Computed values

When Mg3Ca2Sr2 in #65 is calculated with r2SCAN, the reflectance (λ = 450 nm) is 55 %, the reflectance (λ = 550 nm) is 57 %, the reflectance (λ = 633 nm) is 58 % and the reflectance (λ = 650 nm) is 58 %.
When Na2HgSiS4 in I-4 is calculated with r²SCAN+rVV10 shifted to the HSE06 gap, the long-wavelength refractive index is 2.15, the ε∞ is 4.63, the real refractive index (589 nm) is 2.26, the birefringence in the long-wavelength limit is 0.045, the double refraction for 589 nm light is 0.036 and the Abbe value is 14.
We ran r2SCAN on GaAl3GeO8 in #8 and found that its E_form is -2.72 eV/atom.
We ran r2SCAN on Cu2RuSc in #123 and found that its E_form is -0.20 eV/atom.
We ran r2SCAN on a neutral Pd vacancy in ScPdGa in Pnma (Pd-rich) and found that its unrelaxed defect formation energy is 2.59 eV and its ΔM_tot is 0.0 μB.
When MoVO2 in #7 is calculated with r²SCAN+U, the V 3d electron count per atom (filled states) is 3.1, the vanadium 3d band centre (filled states only, valence band top at zero) is -2.49 eV, the Mo 4d electron count per atom (filled states) is 4.7, the molybdenum 4d band centre (filled states only, valence band top at zero) is -2.44 eV, the O 2p electron count per atom (filled states) is 5.0 and the oxygen 2p band centre (filled states only, valence band top at zero) is -4.78 eV.
We ran r2SCAN on AlCrF6 (11-20) in #148 (film 9.9 angstroms in thickness) and found that its calculated energy gap is 2.21 eV.
We ran r2SCAN on Ga7InSr2 in #115 and found that its average interband contribution to Im(ε) in the 800–2500 nm range is 26.